Simulation summary

According to HSE06+D3(BJ), TiWS2Se2 in P-3m1 has a conventional cell volume (Z = 2) of 222.0 Å³.
According to vdW-DF3-opt2, ZrNb2 in Fmmm has a conventional cell volume of 231.7 Å³, a number of atoms in the cell of 12 and a volume per atom of 19.31 Å³.
At the DFT (r2SCAN) level, Al3PNSb in P3m1 shows a conventional cell volume (Z = 2) of 232.2 Å³.
At the r2SCAN+rVV10 level, RbCdAs in P4/nmm shows a conventional cell volume (6 atoms) of 172.9 Å³.
According to DFT-LDA, WMoS2Se2 in P-6m2 has a conventional cell volume of 108.9 Å³ and a number of formula units Z of 1.
At the r2SCAN+D3(BJ)-ATM level, CB4Cl6O in R3m shows a conventional cell volume (hexagonal axes) of 774.4 Å³ and a number of atoms in the cell of 36.
At the DFT (PBEsol) level, CrFeCoSi in F-43m shows a conventional cell volume of 172.6 Å³, a number of formula units Z of 4 and a volume per atom of 10.79 Å³.
According to PET-OMAD-S (machine-learned potential), MgLaPdSi2 in F222 has a conventional cell volume of 376.1 Å³ and a number of atoms in the cell of 20.
According to GFN1-xTB (tight binding), W2PtS4Se2 in Cm (remark: doubtful: it relaxed to a cell whose proportions differ from the given one's by over 8%) has a conventional cell volume of 330.4 Å³ and a number of formula units Z of 2.
According to PET-MAD-S 1.6 (machine-learned potential), AlIn2GaO6 in R3 has a conventional cell volume (hexagonal axes) of 324.8 Å³, a number of formula units Z of 3 and a volume per atom of 10.83 Å³.
According to DFT (r2SCAN), AcCoNi4 in Cmmm has a conventional cell volume of 178.3 Å³ and a number of atoms in the cell of 12.
According to DFT (PBEsol), Ca3Zn9InGa2 in Fmm2 has a conventional cell volume (60 atoms) of 1140 Å³.
According to PBEsol, at 300 K with vibrations, on the crystal relaxed again in that, CeRhIn5 in P4/mmm has a conventional cell volume of 161.3 Å³ and a number of formula units Z of 1.
At the DFT (r2SCAN) level, CdInAsTe in R3m shows a conventional cell volume (hexagonal axes, Z = 3) of 380.1 Å³ and a volume per atom of 31.68 Å³.
At the hybrid DFT (HSE06) level, SrYLuF8 in C2 shows a conventional cell volume (22 atoms) of 290.5 Å³.
At the DFT (r2SCAN) level, CaTaRh in P4/nmm shows a conventional cell volume (Z = 2) of 139.8 Å³ and a volume per atom of 23.30 Å³.
At the DFT (PBE) level, half-Heusler YNiBi shows a conventional cell volume of 273.7 Å³ and a number of formula units Z of 4.
At the hybrid DFT (HSE06) level, α-AgGaO2 in R-3m shows a conventional cell volume (hexagonal axes) of 145.0 Å³ and a number of atoms in the cell of 12.
At the DFT (PBEsol) level, ordered Si0.5Sn0.25Ge0.25 in P4/mmm shows a conventional cell volume of 78.81 Å³ and a number of atoms in the cell of 4.
At the PET-MAD-S 1.6 (machine-learned potential) level, Cd5HgSSe5 in R3 shows a conventional cell volume (hexagonal axes, Z = 3) of 1022 Å³.
According to r2SCAN+rVV10, Ba2AlH7 in C2/c has a conventional cell volume of 1105 Å³ and a number of formula units Z of 8.
According to MACE-MPA-0 (machine-learned potential), VFe3N in P4/mmm has a conventional cell volume of 54.60 Å³ and a number of formula units Z of 1.
According to DFT (PBEsol), InB2Al3P6 in Cm has a conventional cell volume (24 atoms) of 426.2 Å³.
At the CHGNet 0.3.0 (machine-learned potential) level, Ca2PdO3 in Immm shows a conventional cell volume (12 atoms) of 162.9 Å³.
At the PET-OMAD-S (machine-learned potential) level, Ta4N5 in I4/m shows a conventional cell volume of 198.1 Å³, a number of atoms in the cell of 18 and a volume per atom of 11.01 Å³.
At the DFT (r2SCAN) level, Ga3AlAs2Sb2 in Pmm2 shows a conventional cell volume (8 atoms) of 206.5 Å³.
According to DFT (PBEsol), Ta4Cr3WN8 in P-6m2 has a conventional cell volume of 155.3 Å³ and a number of atoms in the cell of 16.
At the DFT (r2SCAN) level, Zn4SeTe3 in Cm shows a conventional cell volume of 429.0 Å³, a number of formula units Z of 2 and a volume per atom of 26.81 Å³.
According to SOGGA, BeHg4Se5 in I-4 has a conventional cell volume of 512.3 Å³ and a number of atoms in the cell of 20.
According to r2SCAN+rVV10, TiNBr in R-3m has a conventional cell volume (hexagonal axes, Z = 6) of 291.2 Å³.
At the PBEsol+U level, Mg6TiO8 in Fm-3m shows a conventional cell volume of 603.4 Å³ and a number of atoms in the cell of 60.
According to hybrid DFT (HSE06), Ag7CuAu in Cm has a conventional cell volume (18 atoms) of 307.7 Å³.